Formula  Space group  Theory  Remark  Formation enthalpy [eV atom⁻¹]  experiment
AsFBr$_2$  Cm  r2SCAN+D3(BJ)  -  -1.18  -
AgCdHgGaTe$_4$  I-4  hybrid DFT (HSE06)  -  -0.42  -
WRu$_2$Co  R-3m  DFT (r2SCAN)  -  0.21  -
C6H16F6N2OTi  P-1  r2SCAN+rVV10  -  -1.01  -
TlNaTeBr4Cl2  C2  rSCAN  doubtful: it includes the strain energy of another functional's geometry  -1.01  -
Nb$_2$Ni$_3$  Immm  DFT (r2SCAN)  -  -0.17  -
Zr$_2$MoSb  P4/mmm  BLYP  doubtful: it includes the strain energy of another functional's geometry  -0.21  -
Mg$_7$Cu  P-6m2  DFT (r2SCAN)  -  0.04  -
Sb$_3$GaN$_2$As$_2$  Amm2  vdW-DF-cx  doubtful: it includes the strain energy of another functional's geometry  0.30  -
VFeB  Pmma  DFT (r2SCAN)  -  -0.50  -
CaRu$_2$O$_5$  P4$_2$/mnm  hybrid DFT (HSE06)  -  -1.55  -
MgCd$_4$Se$_4$S  P1  DFT-PBEsol  -  -0.72  -
ScIn$_2$S$_4$  Imma  optB88-vdW  doubtful: it includes the strain energy of another functional's geometry  -1.14  -
delafossite CuFeO$_2$  -  r2SCAN+U  -  -1.26  formation enthalpy -127.3 kcal/mol (single crystal, 298 K)
ScZr$_2$Al$_2$  P4/mbm  DFT (r2SCAN)  -  -0.41  -
Zn2SnS4  I-42m  r2SCAN+D3(BJ)  -  -0.80  -
TiTaGe$_2$  Pmmm  DFT (r2SCAN)  doubtful: it includes the strain energy of another functional's geometry  -0.16  -
ordered ZrTe$_{0.75}$Se$_{1.25}$  Cm  HSE06+D3(BJ)  doubtful: it includes the strain energy of another functional's geometry  -1.33  -
MgSeSiSr₄Te₂  P4/nmm  r2SCAN+rVV10  -  -1.57  -
Na$_2$NiSiO$_4$  P2/m  DFT (r2SCAN)  -  -2.05  -
YbAs  Fm-3m  rVV10  -  -1.14  formation enthalpy -61.8 kcal/mol (NaCl structure)
Tl$_2$ReCl$_4$F$_2$  C2/m  r2SCAN+rVV10  -  -1.50  -
Cs$_2$SrSnI$_6$  P2$_1$/m  DFT (r2SCAN)  -  -1.49  -
Ni$_2$ScTe$_3$  P2$_1$/m  r2SCAN+rVV10  -  -0.60  -